At the r²SCAN with HSE06 band edges level, Ce on the Sr site in rhombohedral Sr$_{3}$InRhO$_{6}$ (R-3c) (remark: further charges may be stable) shows a number of unpaired spins in charge state +2 of 0.00, a number of unpaired spins in charge state +1 of 1 and a number of unpaired spins in charge state 0 of 2.
At the r²SCAN with HSE06 band edges level, a Zn-on-Sr antisite defect in tetragonal Sr$_{2}$ZnMoO$_{6}$ (I4/m) shows a number of unpaired spins in charge state +3 of 1, a number of unpaired spins in charge state +2 of 0.00 and a number of unpaired spins in charge state 0 of 0.00.
At the r²SCAN with HSE06 band edges level, Ti on the Ta site in α-BiTaO$_{4}$ (remark: further charges may be stable) shows a number of unpaired spins in charge state +2 of 1 and a number of unpaired spins in charge state -1 of 0.00.
According to r²SCAN+rVV10 with HSE06 band edges, Sn on the Bi site in monoclinic BiCuO$_{2}$ (P2$_{1}$/m) has a number of unpaired spins in charge state +1 of 0.00, a number of unpaired spins in charge state 0 of 1 and a number of unpaired spins in charge state -1 of 0.00.
At the r²SCAN with HSE06 band edges level, Cr on the Ga site in monoclinic Y$_{4}$Ga$_{2}$O$_{9}$ (P2$_{1}$/c) (on the 4e position, fractional coordinates 0.45, 0.17, 0.12) shows a number of unpaired spins in charge state -3 of 4.
According to r²SCAN+rVV10 with HSE06 band edges, Ba on K's site in K3Al2As3 (P21/m) (site 2e at 0.95 0.25 0.58) (remark: further charges may be stable) has a number of unpaired spins in charge state +1 of 0.00 and a number of unpaired spins in charge state 0 of 1.
According to r²SCAN with HSE06 band edges, Al on Mg's site in Sr2MgWO6 (I4/m) (remark: further charges may be stable) has a number of unpaired spins in charge state +1 of 0.00 and a number of unpaired spins in charge state 0 of 1.
According to r²SCAN with HSE06 band edges, N on the O site in orthorhombic CaPt$_{3}$O$_{6}$ (Cmmm) (Wyckoff site 8p, x = 0.21, y = 0.37, z = 0) (remark: further charges may be stable) has a number of unpaired spins in charge state 0 of 1 and a number of unpaired spins in charge state -1 of 0.00.